Ag3PSe4 [Pmn21], F on Se's site, site 4b at 0.23 0.64 0.5, in the growth that favours it most; r2SCAN with HSE06 band edges; ΔH_f (E_F = E_VBM + E_g/2): 1.15 eV
Zr4N [No. 65]; LDA; calculated VBM–CBM gap: 0.00 eV
Ta2Se3(10-1)/Sm2O2S(0001) stack; r2SCAN+rVV10; d_min (film–substrate): 2.10 Å; interface dipole: 1.16 eV
Hf3C2O [P-3m1]; SevenNet-0 (machine-learned potential); B_0: 232 GPa
CsBePuSe3 [P21/m]; r2SCAN+rVV10; N_V (300 K): 2.6e+20 per cm³; energy offset ΔE to the next same-spin valence band: 0.00 eV; absolute VBM↑–VBM↓ separation: 1.27 eV
K(110) on a Mo-terminated Mo3Si(001) substrate; r2SCAN+rVV10; interface separation energy: 1.02 J m⁻²; metal–substrate work of adhesion W_a (not exceeding 2σ_metal): 0.26 J m⁻²; angle of contact: 0 °; metal–substrate distance: 2.35 Å
Na2BaZnSb2 [No. 26]; r2SCAN+rVV10; E_hull: 33 meV per atom; cohesive energy: 2.67 eV atom⁻¹; theoretical density: 4.64 g/cm³; DFT+SOC formation energy: -0.710 eV atom⁻¹
Ba2TiSe2S2 [No. 139], free carriers (electrons); r2SCAN+SOC (remark: The undoped crystal's own electrons and holes change the coefficient by 10 μV/K or more up to 10¹⁹ per cm³ at 300 K, up to 10²⁰ at 600 K and up to 10²⁰ at 900 K, and the second set's often at heavier doping and lower temperature too. Those values hang on the overlap, and on giving electrons and holes the same relaxation time. r2SCAN can close a real gap. HSE06 gives these bands a gap of 0.36 eV); peak τ-scaled power factor σS²/τ at 300 K: 4.1 ×10¹⁰ W/(m K² s); peak τ-scaled power factor σS²/τ at 600 K: 6.7 ×10¹⁰ W/(m K² s); peak τ-scaled power factor σS²/τ at 900 K: 8.2 ×10¹⁰ W/(m K² s)
MgTi3Pd12 [No. 123]; r2SCAN; magnesium electric field gradient (V_zz): 0.27 ×10²¹ V/m²; η_Q(Mg): 0.00; magnitude of C_Q(Mg): 1.31 MHz; frequency of the uppermost Mg NQR line: 0.392 MHz
LaCo6Si6 [R-3m], no spin; r2SCAN; theoretical density: 6.41 g/cm³; cohesive energy: 4.91 eV atom⁻¹; total DOS at the Fermi energy: 0.652 per eV per atom
SbB2O4F [P32], holes; r2SCAN+SOC; Seebeck coefficient S at T = 900 K and doping concentration 1e+18 cm⁻³: 795 μV K⁻¹; Seebeck coefficient S at T = 900 K and doping concentration 1e+19 cm⁻³: 597 μV K⁻¹; Seebeck coefficient S at T = 900 K and doping concentration 1e+20 cm⁻³: 399 μV K⁻¹; Seebeck coefficient S at T = 900 K and doping concentration 1e+21 cm⁻³: 204 μV K⁻¹
Mg2CoGa3 [No. 63]; r2SCAN; magnetic moment per atom: 0.00 μB/atom
Cs2PbO2 [No. 2]; r2SCAN+rVV10; average Bader volume of Cs: 35.5 Å³; average Bader volume of Pb: 32.9 Å³; average Bader volume of O: 17.1 Å³
(100) SrRuO3 surface [No. 62], terminated by 2 O over Sr; r2SCAN; perpendicular relaxation of the outermost oxygen atoms away from the slab's central plane: -0.18 Å
(110) LiNO3·3H2O surface [No. 63], terminated by H over OH; r2SCAN+rVV10; filled surface-state level above E_v: 0.14 eV; half the trace of the surface stress tensor (tensile positive): 0.0 N/m
TaW [No. 227]; r2SCAN; shear modulus: 75.4 GPa; Young's modulus: 206 GPa; Poisson's ratio: 0.37; theoretical density: 18.1 g/cm³; inverse volume compressibility: 259 GPa; universal elastic anisotropy index: 0.13